DFT (PBEsol) gives Sb on the Mg site (Sb_Mg) in wurtzite-derived Mg2PN3 (25% Sb) (remark: doubtful: the moment doesn't fit the electron count, so bands are partly filled on this k-mesh) a net spin moment of the cell of 0.711 μB and a largest spin moment on one atom of 0.122 μB.
DFT (PBEsol) gives Ge4S2SeTe in Cm a mean distance from the Ge site to its 6 nearest neighbours of 2.815 Å.
HSE06 hybrid DFT predicts that AgIn3As2S2 in P-4m2 has a computed least direct gap of 0.68 eV, a computed band gap with spin-orbit coupling of 0.62 eV and a computed least direct gap with spin-orbit coupling of 0.62 eV.
r2SCAN meta-GGA predicts that Al3PdZr3Ge2 in P-62m has a field gradient Vzz (Zr) of -0.24 ×10²¹ V/m², a field gradient's asymmetry (Zr) of 0.07, a quadrupole coupling size (Zr) of 1.00 MHz, a highest NQR line (Zr) of 0.301 MHz, a field gradient Vzz (Pd) of -2.10 ×10²¹ V/m² and a field gradient's asymmetry (Pd) of 0.00.
r2SCAN and r2SCAN+rVV10 predicts that Bi4Te3Se3 in R3m has an electronic permittivity of 19.5, an ionic permittivity of 43.1, a refractive index of 4.41, a birefringence of 0.951, a reflectance below the gap of 0.398 and an electronic polarisability of 65.7 Å³ per formula unit.
r2SCAN meta-GGA predicts that BiO2 in I4/m has a resistivity times mean free path along worst axis of 69.4 ×10⁻¹⁶ Ω m².
r2SCAN+rVV10 with HSE06 band edges predicts that Dy(10-11)/CaTe(100) (remark: this method failed a lab check: a barrier's change between two metals on one substrate; 4f levels left out) has an electron barrier of 0.12 eV and a hole barrier of 1.91 eV.
r2SCAN+rVV10 gives Mo2Te3Se in Pm a volume of 25 Å³/atom.